Computed values

| crystal | space group | functional | remark | K/G | longitudinal sound velocity v_L [km/s] | shear wave velocity [km/s] | average elastic wave velocity v_m [km/s] | characteristic Debye temperature Θ [K] | theoretical minimum κ_L [W m-1 K-1] |
|---|---|---|---|---|---|---|---|---|---|
| K7Pt4(CN)16·6H2O | P-1 | r2SCAN+rVV10 | metallic, and in good metals electrons carry most of the heat | 2.38 | 3.45 | 1.79 | 2.00 | 246 | 0.66 |